Calculated properties

Ga₁₅AlN₁₆ (space group Im3̄m)
functional: r2SCANh
cell volume: 589.4 Å³
number of formula units Z: 2
volume per atom: 9.210 Å³